* In0.892Al0.108P (No. 216), disordered solid solution: DFT-HSE06 theoretical band gap with SOC 1.64 eV, theoretical bowing parameter b of the energy gap 0.51 eV
* Ga1.25Al0.75O3 (No. 12), disordered solid solution: DFT-HSE06 theoretical band gap with SOC 4.89 eV, theoretical minimum direct energy gap 5.01 eV, theoretical bowing parameter b of the energy gap 0.84 eV
* O48PdSi16Ti7 (No. 3): r²SCANh theoretical band gap with SOC 3.20 eV, ρ 3.33 g/cm3, decomposition energy ΔEd (compound minus competing phases) 41 meV/atom
* Sc6Te3SeS2 (C2/m): DFT-HSE06 theoretical band gap with SOC 0.00 eV
* AmCo4O8 (No. 12): r²SCAN+U theoretical band gap with SOC 0.00 eV
* ZnSe0.255S0.745 (No. 216), disordered solid solution: DFT-HSE06 theoretical band gap with SOC 2.99 eV, theoretical bowing parameter b of the energy gap 0.44 eV, SOC-corrected bandgap bowing parameter 0.51 eV
* Mg2Ge0.486Si0.514 (Fm-3m), random alloy: DFT-HSE06 theoretical band gap with SOC 0.49 eV, theoretical bowing parameter b of the energy gap 0.02 eV
* GePdPt2 (No. 69): DFT-r2SCAN theoretical band gap with SOC 0.00 eV
* GaP0.636As0.364 (No. 216), disordered solid solution: DFT-HSE06 theoretical band gap with SOC 2.07 eV, theoretical minimum direct energy gap 2.23 eV, theoretical bowing parameter b of the energy gap 0.20 eV
* Bi2Ge3Se6 (No. 160): DFT-HSE06 theoretical band gap with SOC 0.00 eV
* AuInTe (No. 156): DFT-HSE06 theoretical band gap with SOC 0.00 eV
* BiGeO6Ti (No. 163): DFT-HSE06 theoretical band gap with SOC 0.00 eV